First-principles data

Within r²SCAN, Nb3Rh2Au (P4/mmm) is found to have an ε_1 at 633 nm of -6.7 and an ε_2 at 633 nm of 30. Within r²SCAN, Ba1 Ca1 In4 Mg2 (R3̄m) is found to have an ε_1 at 633 nm of -8.8 and an ε_2 at 633 nm of 27.